With DFT-r2SCAN, we obtain for the (010) surface of K7NaSc8Cl16F16 (Fmm2) a specific surface energy of 0.42 J m⁻².
Calculations on the (001) surface of LaRhSi (P4/nmm) with r2SCAN+rVV10 yield a specific surface energy of 0.57 J m⁻².
With PBEsol+D3(BJ), we obtain for the (110) surface of LiI (Fm-3m) (8.5 Å film) a specific surface energy of 0.44 J m⁻².
With DFT-r2SCAN, we obtain for a (100) slab of orthorhombic LaDySi (Pnma, #62) a specific surface energy of 1.06 J m⁻².
With MACE-MPA-0 (machine-learned potential), we obtain for the (010) surface of rammelsbergite (NiAs2) (Pnnm) (14.4 Å film) a specific surface energy of 0.71 J m⁻².
With DFT (LDA), we obtain for a (010) slab of orthorhombic PtNiGe2 (Pmc21, #26) (5.9-Å-thick slab) a specific surface energy of 2.03 J m⁻².
Calculations on a (110) slab of tetragonal TiVC2 (P4/mmm, #123) (10.5-Å-thick slab) with SevenNet-l3i5 (machine-learned potential) yield a specific surface energy of 1.65 J m⁻².
Calculations on a (11-20) slab of millerite (NiS) (14.1-Å-thick slab) with DFT-PBE yield a specific surface energy of 0.69 J m⁻².
Calculations on a (111) slab of monoclinic YPS4 (C2/m, #12) with r2SCAN+rVV10 (remark: perhaps lowered by a distortion) yield a specific surface energy of 0.18 J m⁻².
Calculations on a (110) slab of tetragonal ordered In0.5Al0.5N (I-42d, #122) (8.3-Å-thick slab) with DFT-PBE (remark: doubtful: it includes the strain energy of another functional's geometry) yield a specific surface energy of 1.83 J m⁻².
With DFT-r2SCAN, we obtain for a (21-30) slab of WC-type ZrS a specific surface energy of 1.83 J m⁻².
Calculations on a (110) slab of rock salt SrS (Fm-3m, #225) (8.5-Å-thick slab) with DFT-r2SCAN yield a specific surface energy of 0.90 J m⁻².
With DFT-PBE, we obtain for a (110) slab of fcc Rh (4.0-Å-thick slab) (remark: doubtful: it includes the strain energy of another functional's geometry) a specific surface energy of 2.36 J m⁻².
With optB86b-vdW, we obtain for a (11-2) slab of monoclinic TlPb2O2Br3 (C2/m, #12) a specific surface energy of 0.36 J m⁻².
With DFT-PBEsol, we obtain for a (100) slab of tetragonal ordered Ba0.5Sr0.5HfO3 (I-42m, #121) (11.6-Å-thick slab) a specific surface energy of 1.31 J m⁻².
With DFT-r2SCAN, we obtain for the (010) surface of WMoB (Cmcm) a specific surface energy of 3.11 J m⁻².